[r²SCAN+rVV10 with HSE06 band edges] Fm-3m Ag(111) on Pm-3m LaAlO3(110) (remark: this method failed a lab check: a barrier's change between two metals on one substrate): electron injection barrier = 1.23 eV, hole injection barrier = 3.64 eV
[MACE-MPA-0 (machine-learned potential)] Y2SeS (R3m): elastic tensor component C44 = 62.76 GPa, isotropic Poisson ratio (VRH) = 0.251, longitudinal sound speed in the polycrystalline material = 5.338 km/s, polycrystalline shear wave velocity = 3.078 km/s, θD from the mean sound velocity = 357.4 K